{"formula": "TiZr₁₅Lu₁₆O₅₆", "sg": "Cm", "xc": "r2SCAN", "net spin moment [μB/atom]": 0.00}
{"formula": "Pd₃B–diamond(100) interface", "xc": "r2SCAN", "interfacial energy [J/m2]": 4.37}
{"formula": "MgInAlTe4", "sg": "I-4", "xc": "r2SCAN+rVV10 and r2SCAN", "averaged LO-phonon energy E_LO [meV]": 27}
{"formula": "weberite-type Ca₂Sb₂O₇", "case": "native Sb interstitial, in the growth that favours it most", "xc": "r2SCAN with HSE06 band edges", "remark": "further charges may be stable", "formation energy in the +5 charge state with the Fermi level at the valence band maximum [eV]": -5.08, "formation energy in the +4 charge state with the Fermi level at the valence band maximum [eV]": -3.72, "formation energy in the +3 charge state with the Fermi level at the valence band maximum [eV]": -2.85, "formation energy in the +2 charge state with the Fermi level at the valence band maximum [eV]": -0.07, "formation energy in the +1 charge state with the Fermi level at the valence band maximum [eV]": 3.32, "formation energy in the 0 charge state with the Fermi level at the valence band maximum [eV]": 7.09}
{"formula": "GaMgBiS₄", "sg": "Imma", "xc": "r2SCAN", "effective electron mass in the b direction [m_e]": 0.17, "a-axis electron effective mass [m_e]": 0.31, "electron effective mass along the c axis [m_e]": 0.32}
{"formula": "IrRhNi₆", "sg": "P6̄m2", "xc": "r2SCAN", "resistivity × MFP, worst axis [×10⁻¹⁶ Ω m²]": 7.91, "spin polarization P of the electric current [%]": 32}
{"formula": "SnY₃Te₂", "sg": "Immm", "xc": "r2SCAN+rVV10", "elastic modulus c44 [GPa]": 25.3, "elastic modulus c55 [GPa]": 66.3, "elastic modulus c66 [GPa]": 25.5}
{"formula": "Y₃La₅O₁₂", "sg": "I2₁2₁2₁", "xc": "r2SCAN", "frequency of the strongest Raman-active phonon [cm^-1]": 321, "area percentage of the strongest Raman peak": 18, "absolute Raman scattering efficiency of the strongest line [×10⁻⁹ per cm per sr]": 82, "total Raman efficiency S_tot [×10⁻⁹ per cm per sr]": 440, "directionally averaged high-frequency permittivity": 3.93}
{"formula": "Cd₂Ag₃Cl₈", "sg": "C2/m", "xc": "r2SCAN+rVV10", "effective mass of holes in a direction inclined at 5° to [101] [m_e]": 1.9, "hole effective mass along the b axis [m_e]": 2.8, "hole mass 29° off the c-axis [m_e]": 22}
{"formula": "CuS2 on diamond(001)", "xc": "r2SCAN", "interfacial energy [J/m2]": 3.86}
{"formula": "GeTeSe", "sg": "Immm", "xc": "r2SCAN+rVV10", "interband contribution to ε_2 at 3 eV": 7.3, "interband contribution to ε_2 at 5 eV": 9.0}
{"formula": "ZrMg₂Sc", "sg": "P4mm", "xc": "r2SCAN", "volume-normalised absorption cross-section of a small spherical particle in water over 400–700 nm [μm²/μm³]": 15, "volume-normalised absorption cross-section of a small spherical particle in water over 700–1350 nm [μm²/μm³]": 3.9}
{"formula": "AlPrO₃", "sg": "R3̄c", "case": "at 600 K", "xc": "r2SCAN", "κ_L along a [W/m-K]": 4.2, "lattice thermal conductivity along the b axis [W/m-K]": 4.2, "c-axis lattice thermal conductivity [W/m-K]": 5.6}
{"formula": "RbNdS2", "sg": "R-3m", "case": "at 600 K", "xc": "r2SCAN+rVV10", "a-axis lattice thermal conductivity of a single 100 nm grain [W/m-K]": 1.7, "b-axis κ_ph within one 100 nm crystallite [W/m-K]": 1.7, "lattice thermal conductivity κ_L of an individual 100 nm crystallite along the c axis [W/m-K]": 0.97}
{"formula": "AuRhZr", "sg": "I4mm", "xc": "r2SCAN", "average Bader volume of Zr [Å3]": 12.7, "average Bader volume of Rh [Å3]": 19.0, "average Bader volume of Au [Å3]": 21.1}
{"formula": "BiLuO₄", "sg": "P2/c", "xc": "r2SCAN", "average Bader volume of Lu [Å3]": 11.4, "average Bader volume of Bi [Å3]": 13.1, "average Bader volume of O [Å3]": 12.8}
{"formula": "φ-In₂Ag", "sg": "I4/mcm", "case": "-3% biaxial strain in the (001) plane, other dimensions held", "xc": "PET-MAD-S 1.6 (machine-learned potential)", "lowest zone-center optical phonon frequency (negative if imaginary) [cm^-1]": 38.50}
{"formula": "Al₂Co₃Y", "sg": "P6₂22", "xc": "r2SCAN", "largest site-resolved magnetic moment [Bohr magnetons]": 1.84, "saturation magnetization [T]": 0.59, "Fermi-level spin polarization magnitude [%]": 44}
{"formula": "Co₂YP₂", "sg": "P4/nmm", "xc": "r2SCAN", "nearest-neighbour Co–P distance [angstrom]": 2.20, "nearest-neighbour Y–P distance [angstrom]": 2.94}
{"formula": "Ti3Al0.25Si0.75C2", "sg": "P63/mmc", "case": "random alloy", "xc": "r2SCAN", "volume [A^3/atom]": 12.2}
{"formula": "EuRbSb", "sg": "P4/nmm", "xc": "r2SCAN+rVV10", "enthalpy of formation [eV per atom]": -0.92}
{"formula": "Pt₂MoTa", "sg": "I4/mmm", "xc": "r2SCAN", "first-neighbor distance r(Pt–Pt) [angstrom]": 2.76, "nearest-neighbour Ta–Mo distance [angstrom]": 2.76}
{"formula": "Pt₆Co₅V", "sg": "Immm", "xc": "r2SCAN", "average Bader volume of V [Å3]": 8.9, "average Bader volume of Co [Å3]": 10.2, "average Bader volume of Pt [Å3]": 17.0}
{"formula": "ordered Si₀.₂₅Ge₀.₇₅", "sg": "R3m", "case": "-3% biaxial strain in the (0001) plane", "xc": "r2SCAN", "a [angstrom]": 3.847, "length of lattice vector c [angstrom]": 39.28, "D_calc [g/cm³]": 4.868, "average nearest-neighbour interatomic distance [angstrom]": 2.380, "d_min(Ge–first shell) [angstrom]": 2.368, "first-shell Ge bond distance (max.) [angstrom]": 2.449}
{"formula": "cubic InP(110)/tetragonal AlGaAs₂(100) [zincblende (110)] junction, coincidence cell 3", "xc": "HSE06", "remark": "this method missed its lab check", "E_v(InP) - E_v(AlGaAs₂) [eV]": -0.13, "E_c(InP) - E_c(AlGaAs₂) [eV]": -0.51}
{"formula": "AuV", "sg": "P2₁/m", "xc": "WC", "electronic density of states near the Fermi level (within about 0.2 eV) [states/eV per atom]": 0.841, "average v_F [10⁵ m/s]": 3.036}
{"formula": "CsH₃P₂O₇·H₂O", "sg": "P1̄", "xc": "r2SCAN", "average electron effective mass [m_e]": 0.51}
{"formula": "Ca2LaNbO6", "sg": "P21/c", "case": "+0.5% uniaxial strain along [001]", "xc": "PBEsol", "calculated bandgap [eV]": 3.35}
{"formula": "sodalite-type Mg₄P₆N₁₂S", "xc": "r2SCAN", "highest longitudinal-optic (LO) polar mode frequency [cm^-1]": 1176}
{"formula": "Ru₂TiSr₆O₁₂", "sg": "C2/m", "xc": "r2SCAN", "elastic modulus c11 [GPa]": 244, "elastic modulus c12 [GPa]": 112, "elastic modulus c13 [GPa]": 79.0, "elastic modulus c22 [GPa]": 244, "elastic modulus c23 [GPa]": 79.1, "elastic modulus c33 [GPa]": 254}
{"formula": "C₂H₆Mg", "sg": "P2₁/c", "xc": "AFQMC", "cohesive energy (E_coh) [eV per atom]": 3.509}
{"formula": "NiCuO₂", "sg": "P6₃/mmc", "xc": "HSE06", "calculated E_g (one spin channel) [eV]": 4.28}